Simulation summary

## perovskite KMgF3
revPBE+D3 results
formation energy: -3.29 eV atom⁻¹

## Ba8NSe3S3 (space group #166)
r²SCAN+rVV10 results
Vzz(N): -0.06 ×10²¹ V/m²
N quadrupolar asymmetry parameter ηQ: 0.00
N quadrupolar coupling magnitude: 0.032 MHz
maximum nitrogen nuclear quadrupole resonance (NQR) frequency: 0.024 MHz
Vzz(Se): -0.94 ×10²¹ V/m²
Se quadrupolar asymmetry parameter ηQ: 0.57

## AlPO4 (space group Cmcm)
r2SCAN meta-GGA results
Vzz(Al): -3.67 ×10²¹ V/m²
Al quadrupolar asymmetry parameter ηQ: 0.16
Al quadrupolar coupling magnitude: 13.0 MHz
maximum aluminum nuclear quadrupole resonance (NQR) frequency: 3.89 MHz
Vzz(P): 1.47 ×10²¹ V/m²
P quadrupolar asymmetry parameter ηQ: 0.94

## Ti6Ni16Si7 (space group Fm-3m)
r2SCAN meta-GGA results
Re(ε) at 633 nm: 0.25
Im(ε) at 633 nm: 24